DFT results

Compound, Symmetry, Method, Remark, Result
KZnSb, P-6m2, r2SCAN, signs depend on the cell's orientation, SHG coefficient d22 163 pm/V
Ba3SrTi4O12, I4mm, r2SCAN, signs depend on the cell's orientation, SHG coefficient d31 -10.3 pm/V; SHG coefficient d33 -10.2 pm/V